Simulation summary

With hybrid DFT (HSE06), we obtain for a random alloy of Cd₀.₈₉₃Mg₀.₁₀₇SiAs₂ in I4̄2d a calculated SOC-corrected band gap of 1.49 eV.